TlAgSe [Pnma] | HSE06 | calculated band-gap energy 1.18 eV
La4N [Pm-3m] | r²SCAN (remark: the magnetic order is undecided) | maximum on-site magnetic moment 0.26 Bohr magnetons | net magnetization 0.00 T | absolute value of the spin polarization at EF 0.00 %
RbKAgF6 [Cm] | r²SCAN | calculated band-gap energy 0.66 eV
Ni4Zr2ScSi4 [Immm] | r²SCAN | Sc 3d projected DOS at the Fermi level (states/eV per Sc atom) 0.94 | Zr 4d projected DOS at the Fermi level (states/eV per Zr atom) 0.50 | Ni 3d projected DOS at the Fermi level (states/eV per Ni atom) 0.71 | Si 3p projected DOS at the Fermi level (states/eV per Si atom) 0.28
Rh3ZrSc2Si3 [Amm2] | r²SCAN | volume-specific absorption cross-section σ_abs/V of a small sphere in H₂O (400–700 nm) 13 μm²/μm³ | volume-specific absorption cross-section σ_abs/V of a small sphere in H₂O (700–1350 nm) 5.5 μm²/μm³
sodium tetrahydridoborate [P4_2/nmc], V_H defect | r2SCAN with HSE06 band edges | no. of unpaired e⁻ (charge +1) 0.00 | no. of unpaired e⁻ (charge 0) 1 | no. of unpaired e⁻ (charge -1) 0.00
SiO2/Si(001):S_Si, interface site, abrupt model, 0.42×10¹⁴ atoms/cm² | r²SCAN (remark: another sort of site lies lower; an idealized interface; this method failed its lab check) | interfacial segregation energy (Si bulk reference) -0.32 eV | dopant-induced potential step at the SiO2/Si interface (positive when SiO2 bands rise relative to Si) -0.17 eV
AgCuZnSnSe4 [I-4], Sr on Ag's site, in the growth that favours it most | r2SCAN+rVV10 with HSE06 band edges | defect formation energy ΔHD,q (q = +1, EF = EV) 1.24 eV | defect formation energy ΔHD,q (q = 0, EF = EV) 2.02 eV | defect formation energy ΔHD,q (q = -1, EF = EV) 3.44 eV
Zn5Cd2S4Se3 [R3m] | PBEsol | hole effective mass (harmonic mean over directions) 0.386 m_0 | Hill-averaged shear modulus GH 25.17 GPa | E_Hill 66.99 GPa | elastic tensor component C11 99.20 GPa | elastic tensor component C12 49.67 GPa
Al2GaN3 [Cmc2_1] | PET-OMAD-S (machine-learned potential) | formation energy per atom -1.20 eV per atom
CdSe0.932O0.068 [P63mc], random alloy | HSE06 | calculated band-gap energy 1.34 eV
In0.4375Ga0.5625Sb/MgTe on CdSe0.25Te0.75(110) | HSE06+SOC (remark: a layer has next to no gap; this method failed a lab check: barrier for electrons) | conduction band offset ΔEc (positive if lower in In0.4375Ga0.5625Sb) 1.462 eV